r²SCAN run on hexagonal tantalum disilicide finished: mean Bader charge (Ta) = 0.95 e, mean Bader charge (Si) = -0.48 e
r2SCAN+U run on SrBiFeO4 in P21/m finished: density = 5.84 g/cm³